Simulation summary

r2SCAN+U and PBEsol+U predicts that W₃KCl₉ (No. 162) has a highest polar longitudinal frequency of 330 cm-1.

DFT (r2SCAN) predicts that AuLa₄LiO₈ (No. 65) has a highest polar longitudinal frequency of 624 cm-1.